Calculated properties

Compound & Symmetry & Case & Method & Result & measured \\
\hline
Al$_3$Pd$_2$Y & P6/mmm, no. 191 & - & PET-OMAD-S (machine-learned potential) & stiffness matrix element C44 65.80 GPa; Poisson's ratio (Hill) 0.258; speed of sound (longitudinal, polycrystalline) 5.653 km/s; polycrystalline transverse sound velocity 3.229 km/s; elastic Debye temperature θ$_D$ 413.9 K & - \\
CrMoN$_2$ & P-3m1, no. 164 & - & PET-OMat-S (machine-learned potential) & stiffness matrix element C44 246.4 GPa; Poisson's ratio (Hill) 0.221; speed of sound (longitudinal, polycrystalline) 8.084 km/s; polycrystalline transverse sound velocity 4.836 km/s; elastic Debye temperature θ$_D$ 758.9 K & - \\
Sc$_3$Sn & Pm-3m, no. 221 & - & GGA-PBEsol & stiffness matrix element C44 43.38 GPa; Poisson's ratio (Hill) 0.297; speed of sound (longitudinal, polycrystalline) 4.872 km/s; polycrystalline transverse sound velocity 2.619 km/s; elastic Debye temperature θ$_D$ 310.9 K & - \\
HfLaN$_2$ & R-3m, no. 166 & - & PET-OMAD-S (machine-learned potential) & stiffness matrix element C44 107.0 GPa; Poisson's ratio (Hill) 0.274; speed of sound (longitudinal, polycrystalline) 5.447 km/s; polycrystalline transverse sound velocity 3.039 km/s; elastic Debye temperature θ$_D$ 416.9 K & - \\
AsB$_2$Sb & R3m, no. 160 & - & PET-OMAD-S (machine-learned potential) & stiffness matrix element C44 75.66 GPa; Poisson's ratio (Hill) 0.207; empirical Vickers hardness estimate 12.47 GPa; speed of sound (longitudinal, polycrystalline) 6.222 km/s; polycrystalline transverse sound velocity 3.783 km/s; elastic Debye temperature θ$_D$ 496.9 K & - \\
CaGeNi$_2$Si & P4/nmm, no. 129 & - & GGA-PBEsol & stiffness matrix element C44 57.74 GPa; Poisson's ratio (Hill) 0.322; speed of sound (longitudinal, polycrystalline) 5.636 km/s; polycrystalline transverse sound velocity 2.890 km/s; elastic Debye temperature θ$_D$ 388.3 K & - \\
BCFeNb & P4/nmm, no. 129 & - & MACE-MPA-0 (machine-learned potential) & stiffness matrix element C44 71.93 GPa; Poisson's ratio (Hill) 0.305; speed of sound (longitudinal, polycrystalline) 6.610 km/s; polycrystalline transverse sound velocity 3.499 km/s; elastic Debye temperature θ$_D$ 538.5 K & - \\
NbTa & Fd-3m, no. 227 & - & HSE & stiffness matrix element C44 41.56 GPa; Poisson's ratio (Hill) 0.385; speed of sound (longitudinal, polycrystalline) 4.471 km/s; polycrystalline transverse sound velocity 1.932 km/s; elastic Debye temperature θ$_D$ 247.8 K & Nb0.5Ta0.5 (alloy, Im-3m): Debye temperature 261 K \\
Ca$_2$O$_4$Sn & I4/mmm, no. 139 & at 16 GPa & rigid-ion Morse (force field) & stiffness matrix element C44 43.76 GPa; Poisson's ratio (Hill) 0.336; speed of sound (longitudinal, polycrystalline) 7.762 km/s; polycrystalline transverse sound velocity 3.859 km/s; elastic Debye temperature θ$_D$ 556.9 K & - \\
CoNiCu3 & I4mm & - & PET-OMat-S (machine-learned potential) & stiffness matrix element C44 93.41 GPa; Poisson's ratio (Hill) 0.322; speed of sound (longitudinal, polycrystalline) 5.258 km/s; polycrystalline transverse sound velocity 2.697 km/s; elastic Debye temperature θ$_D$ 399.7 K & - \\
Be3HgS3Se & R3m & - & GGA-PBEsol & stiffness matrix element C44 11.64 GPa & - \\
AlNb$_3$W$_2$ & P4/mmm, no. 123 & - & PET-OMat-S (machine-learned potential) & stiffness matrix element C44 56.00 GPa; Poisson's ratio (Hill) 0.346; speed of sound (longitudinal, polycrystalline) 5.020 km/s; polycrystalline transverse sound velocity 2.436 km/s; elastic Debye temperature θ$_D$ 316.0 K & - \\
Cu$_2$HfRh$_4$Si & P4/mmm, no. 123 & - & MACE-MPA-0 (machine-learned potential) & stiffness matrix element C44 109.8 GPa; Poisson's ratio (Hill) 0.342; speed of sound (longitudinal, polycrystalline) 5.370 km/s; polycrystalline transverse sound velocity 2.631 km/s; elastic Debye temperature θ$_D$ 365.4 K & - \\
GeN$_2$Zn & R3m, no. 160 & - & PET-OMAD-S (machine-learned potential) & stiffness matrix element C44 68.43 GPa; Poisson's ratio (Hill) 0.288; speed of sound (longitudinal, polycrystalline) 6.618 km/s; polycrystalline transverse sound velocity 3.614 km/s; elastic Debye temperature θ$_D$ 531.6 K & - \\
Ti3Ni3GeSi2 & P-62m & - & PET-OMat-S (machine-learned potential) & stiffness matrix element C44 111.0 GPa; Poisson's ratio (Hill) 0.286; speed of sound (longitudinal, polycrystalline) 6.584 km/s; polycrystalline transverse sound velocity 3.604 km/s; elastic Debye temperature θ$_D$ 502.7 K & - \\
As$_2$CdLaLi & P3m1, no. 156 & - & PET-OMAD-S (machine-learned potential) & stiffness matrix element C44 33.63 GPa; Poisson's ratio (Hill) 0.273; speed of sound (longitudinal, polycrystalline) 4.205 km/s; polycrystalline transverse sound velocity 2.350 km/s; elastic Debye temperature θ$_D$ 272.9 K & - \\